the Ti-Au-In compound TiAu6In [C2/m] was studied in DFT-r2SCAN, where its unit cell volume (Z = 2) equals 282.2 Å³.

Within DFT (LDA), Ti2InC MAX phase is found to have a unit cell volume of 114.5 Å³ and a number of atoms in the cell of 8.

Ag2InAlO4 (silver indium aluminum oxide) [Pc] was studied in DFT-r2SCAN, where its unit cell volume (16 atoms) equals 230.9 Å³.

MgGa2Te4 (magnesium gallium telluride) [R-3m] was studied in vdW-DF3-opt2, where its unit cell volume (hexagonal axes, 21 atoms) equals 644.1 Å³.

MoPt2-type VPt2 [Immm] was studied in SCAN, where its unit cell volume equals 85.26 Å³ and its number of formula units Z equals 2.

Within PET-OMat-S (machine-learned potential), lead(II) hydride (PbH2) [Pnma] is found to have a unit cell volume (12 atoms) of 212.2 Å³ and a volume per atom of 17.68 Å³.

Ca2TaNb3Ru6 [I4mm] was studied in DFT-r2SCAN, where its unit cell volume (24 atoms) equals 413.3 Å³.

NbMo3S4Se4 [P3m1] was studied in PBE+D3(BJ), where its unit cell volume (Z = 1) equals 224.9 Å³.

Within r2SCAN+rVV10, BaIr2Co [R3m] is found to have a unit cell volume (hexagonal axes) of 271.2 Å³, a number of atoms in the cell of 12 and a volume per atom of 22.60 Å³.

Within vdW-DF-C09, caesium silver bismuth chloride double perovskite is found to have a unit cell volume (40 atoms) of 1233 Å³ and a volume per atom of 30.83 Å³.

hexagonal copper(II) sulphide was studied in r2SCAN+D3, where its unit cell volume (Z = 6) equals 197.4 Å³ and its volume per atom equals 16.45 Å³.

Within B3LYP, Cu16SnSi7O24 [P1] is found to have a unit cell volume (48 atoms) of 661.4 Å³.

CaBiO2Br [P21/m] was studied in r2SCAN+rVV10, where its unit cell volume equals 206.7 Å³ and its number of atoms in the cell equals 10.

Within DFT-r2SCAN, MgCd3S4 (magnesium cadmium sulfide) [Pm] is found to have a unit cell volume (8 atoms) of 197.7 Å³.

calcium titanosilicate (CaTiSiO5) [C2/c] was studied in MACE-MPA-0 (machine-learned potential), where its unit cell volume equals 380.6 Å³ and its number of atoms in the cell equals 32.

Within DFT-r2SCAN, bismuthyl fluoride (BiOF) [R-3m] is found to have a unit cell volume (hexagonal axes, 18 atoms) of 278.1 Å³.

Within DFT-HSE06, LuLi2GaS4 (lutetium lithium gallium sulfide) [I-4] is found to have a unit cell volume (16 atoms) of 358.0 Å³ and a volume per atom of 22.38 Å³.

LaP [Pm-3m] was studied in DFT-PBEsol, where its unit cell volume (Z = 1) equals 46.18 Å³.

Within RPBE, bct indium metal is found to have a unit cell volume (2 atoms) of 56.46 Å³.

Within optB86b-vdW, antimony oxysulfide (Sb2OS2) [P21/m] is found to have a unit cell volume (Z = 2) of 207.6 Å³.

CaPtGa2O5 (calcium platinum gallium oxide) [Pnma] was studied in DFT-r2SCAN, where its unit cell volume (36 atoms) equals 469.4 Å³ and its volume per atom equals 13.04 Å³.

CaCo4Sn6 [I-42m] was studied in DFT-r2SCAN, where its unit cell volume (22 atoms) equals 414.4 Å³.

Within DFT-PBE, Cs2GeSe3 [C2/m] is found to have a unit cell volume (Z = 4) of 975.6 Å³.

Ni3Ga2Te2 (nickel gallium telluride) [R-3m] was studied in DFT-r2SCAN, where its unit cell volume (hexagonal axes) equals 425.5 Å³ and its number of atoms in the cell equals 21.

In3Al2P5 (indium aluminum phosphide) [P4/mmm] was studied in PET-OMat-S (machine-learned potential), where its unit cell volume equals 210.7 Å³, its number of formula units Z equals 1 and its volume per atom equals 21.07 Å³.

MgCdSi2As4 [I-4] was studied in DFT-PBEsol, where its unit cell volume equals 376.6 Å³ and its number of formula units Z equals 2.

Ca2Fe3O8 (calcium iron oxide) [P1] was studied in r2SCAN+U, where its unit cell volume equals 154.2 Å³, its number of atoms in the cell equals 13 and its volume per atom equals 11.86 Å³.

Sr2CPNIBr [Pm] was studied in DFT-r2SCAN, where its unit cell volume (Z = 2) equals 403.9 Å³.

Within Stillinger-Weber (force field), ZnCdS2 (zinc cadmium sulfide) [P-4m2] is found to have a unit cell volume (4 atoms) of 88.63 Å³.

Within SevenNet-l3i5+D3(BJ) (machine-learned potential), HgZnS2 (mercury zinc sulfide) [P3m1] is found to have a unit cell volume of 90.43 Å³ and a number of formula units Z of 1.

Within r2SCAN+U, Cs8TaMo3O16 (cesium tantalum molybdenum oxide) [P-1] is found to have a unit cell volume of 1319 Å³ and a number of atoms in the cell of 56.

RhF3 [R-3c] was studied in DFT-PBE, where its unit cell volume (hexagonal axes) equals 297.8 Å³ and its number of formula units Z equals 6.